DFT results

## LaSb5O12 (space group R-3m), electrons in the conduction band
r²SCAN + SOC results
(S²σ/τ)_max at T = 300 K: 19 ×10¹⁰ W/(m K² s)
(S²σ/τ)_max at T = 600 K: 29 ×10¹⁰ W/(m K² s)
(S²σ/τ)_max at T = 900 K: 31 ×10¹⁰ W/(m K² s)